{"formula": "Zn₃Se₂Te", "sg": "Imm2", "xc": "B3LYP", "Debye temperature (elastic) [K]": 257.2}
{"formula": "FeCo₂Rh", "sg": "I4/mmm", "xc": "PET-OMat-S (machine-learned potential)", "Debye temperature (elastic) [K]": 398.0}
{"formula": "YScSe₂", "sg": "P4/mmm", "xc": "DFT-HSE06", "Debye temperature (elastic) [K]": 300.4}
{"formula": "RuPt", "sg": "P4/nmm", "xc": "DFT-r2SCAN", "Debye temperature (elastic) [K]": 395.6}
{"formula": "InAsS3Se", "sg": "P1", "case": "on the lattice of InPS3Se", "xc": "DFT-PBEsol", "Debye temperature (elastic) [K]": 186.2}
{"formula": "MgLi₂SnSe₄", "sg": "I4̄", "xc": "DFT-PBEsol", "Debye temperature (elastic) [K]": 200.1}
{"formula": "fcc elemental tin", "lab value": "Sn (phase not stated): Debye temperature 200 K (low-temperature limit)", "xc": "GFN1-xTB (tight binding)", "Debye temperature (elastic) [K]": 346.9}
{"formula": "Ba2Sr2Hg3Ga", "sg": "Pmm2", "case": "1 + 1 superlattice", "xc": "PET-OMat-S (machine-learned potential)", "Debye temperature (elastic) [K]": 108.2}